DFT results

compound & symmetry & case & method & remark & result \\
\hline
WO3 & R-3c & on the lattice of TeO3 & DFT (r2SCAN) & - & average nearest-neighbor distance ⟨d$_{NN}$⟩ 1.895 Å; mean bond length between the W site and its 6 nearest neighbours 1.895 Å \\
AgRbBr$_{2}$ & R$\bar{3}$m & at the lattice parameters of RbKBr$_{2}$ & DFT (r2SCAN) & - & average nearest-neighbor distance ⟨d$_{NN}$⟩ 3.280 Å; mean bond length between the Ag site and its 6 nearest neighbours 3.158 Å \\
half-Heusler CuMgSb & - & under biaxial strain of +3% in the (001) plane, other dimensions fixed & DFT (r2SCAN) & - & average nearest-neighbor distance ⟨d$_{NN}$⟩ 2.732 Å; minimum first-shell distance around Sb 2.732 Å; longest Sb–neighbour distance in the first coordination sphere 2.732 Å \\
AgCo$_{4}$W$_{3}$ & P3m1 & at the lattice parameters of Ti$_{3}$Co$_{4}$Ag & DFT (PBEsol) & - & average nearest-neighbor distance ⟨d$_{NN}$⟩ 2.492 Å; mean bond length between the W site and its 12 nearest neighbours 2.709 Å \\
ScInN2 & Pmmn & -3% uniaxial strain along [001], other dimensions held & DFT (r2SCAN) & - & average nearest-neighbor distance ⟨d$_{NN}$⟩ 2.235 Å; minimum first-shell distance around Sc 2.203 Å; longest Sc–neighbour distance in the first coordination sphere 2.300 Å \\
Ta$_{2}$ZrHfSi$_{2}$(100) slab & I4mm & slab thickness = 5.7 Å & DFT (r2SCAN) & - & average nearest-neighbor distance ⟨d$_{NN}$⟩ 2.688 Å; slab thickness d between the centres of the outermost atoms 3.970 Å; shortest nearest-neighbor distance 2.631 Å \\
SnPbAg$_{2}$O$_{4}$ & P$\bar{6}$m2 & at the lattice parameters of Na$_{2}$PbSnO$_{4}$ & DFT (r2SCAN) & - & average nearest-neighbor distance ⟨d$_{NN}$⟩ 2.125 Å; mean bond length between the Ag site and its 5 nearest neighbours 2.345 Å \\
InZnCsP$_{2}$(010) slab & C2/m & slab thickness = 6.2 Å & hybrid DFT (HSE06) & - & average nearest-neighbor distance ⟨d$_{NN}$⟩ 2.653 Å; slab thickness d between the centres of the outermost atoms 5.315 Å; shortest nearest-neighbor distance 2.283 Å \\
Ir$_{6}$CoFe$_{2}$ & P$\bar{3}$1m & under biaxial strain of +4.5% in the (0001) plane, other dimensions fixed & DFT (PBEsol) & - & average nearest-neighbor distance ⟨d$_{NN}$⟩ 2.612 Å; minimum first-shell distance around Ir 2.611 Å; longest Ir–neighbour distance in the first coordination sphere 2.794 Å \\
ordered Sr$_{0.5}$Ca$_{0.5}$S & R$\bar{3}$m & under biaxial strain of +3% in the (10$\bar{1}$0) plane, other dimensions fixed & DFT (r2SCAN) & - & average nearest-neighbor distance ⟨d$_{NN}$⟩ 2.940 Å; minimum first-shell distance around S 2.912 Å; longest S–neighbour distance in the first coordination sphere 3.061 Å \\
GaFeGe(010) slab & Fddd & slab thickness = 8.5 Å & DFT (r2SCAN) & - & average nearest-neighbor distance ⟨d$_{NN}$⟩ 2.446 Å; slab thickness d between the centres of the outermost atoms 7.549 Å; shortest nearest-neighbor distance 2.411 Å \\
Mg2NiGa3 & Cmcm & (010) surface, 4.2 Å film & DFT (r2SCAN) & - & average nearest-neighbor distance ⟨d$_{NN}$⟩ 2.572 Å; slab thickness d between the centres of the outermost atoms 2.893 Å; shortest nearest-neighbor distance 2.311 Å \\
ZnBaSi(11$\bar{2}$0) slab & P6$_{3}$/mmc & slab thickness = 4.3 Å & DFT (r2SCAN) & - & average nearest-neighbor distance ⟨d$_{NN}$⟩ 2.633 Å; slab thickness d between the centres of the outermost atoms 2.525 Å; shortest nearest-neighbor distance 2.288 Å \\
FeSc$_{4}$Te(010) slab & C2/c & slab thickness = 12.1 Å & DFT (r2SCAN) & - & average nearest-neighbor distance ⟨d$_{NN}$⟩ 2.649 Å; slab thickness d between the centres of the outermost atoms 10.08 Å; shortest nearest-neighbor distance 2.549 Å \\
PdCo & Pm$\bar{3}$m & at the lattice parameters of CoNi & DFT (PBEsol) & - & average nearest-neighbor distance ⟨d$_{NN}$⟩ 2.398 Å; mean bond length between the Pd site and its 8 nearest neighbours 2.398 Å \\
Bi$_{2}$O$_{2}$Se & I4/mmm & +3% shear, axes [001] and [110] & hybrid DFT (HSE06) & - & average nearest-neighbor distance ⟨d$_{NN}$⟩ 2.467 Å; minimum first-shell distance around Se 3.186 Å; longest Se–neighbour distance in the first coordination sphere 3.876 Å \\
β-SrCN$_{2}$ & R$\bar{3}$m & +3.6% shear, axes [11$\bar{2}$0] and [0001] & hybrid DFT (HSE06) & - & average nearest-neighbor distance ⟨d$_{NN}$⟩ 1.580 Å; minimum first-shell distance around C 1.228 Å; longest C–neighbour distance in the first coordination sphere 1.228 Å \\
NiY & Pm$\bar{3}$m & at the lattice parameters of YPt & DFT (r2SCAN) & - & average nearest-neighbor distance ⟨d$_{NN}$⟩ 3.016 Å; mean bond length between the Ni site and its 8 nearest neighbours 3.016 Å \\
Sc2V3O8 & C2/m & (100) surface, 9.9 Å film & DFT (r2SCAN) & - & average nearest-neighbor distance ⟨d$_{NN}$⟩ 1.936 Å; slab thickness d between the centres of the outermost atoms 8.589 Å; shortest nearest-neighbor distance 1.885 Å \\
CoHf$_{2}$Si$_{2}$ & C2/m & under biaxial strain of +3% in the (001) plane, other dimensions fixed & DFT (r2SCAN) & - & average nearest-neighbor distance ⟨d$_{NN}$⟩ 2.474 Å; minimum first-shell distance around Hf 2.692 Å; longest Hf–neighbour distance in the first coordination sphere 3.468 Å \\
SnTaSe$_{4}$ & C2/m & freestanding sheet, 1-layer & r²SCAN+D3(BJ) & - & average nearest-neighbor distance ⟨d$_{NN}$⟩ 2.616 Å; separation of the outermost nuclei along the surface normal 3.085 Å; lattice parameter along the a axis 3.665 Å; unit-cell edge length b 6.739 Å \\
AuIF$_{6}$ & R$\bar{3}$ & - & DFT (PBEsol) & doubtful & average nearest-neighbor distance ⟨d$_{NN}$⟩ 2.062 Å; lattice parameter along the a axis 6.200 Å; c 15.19 Å \\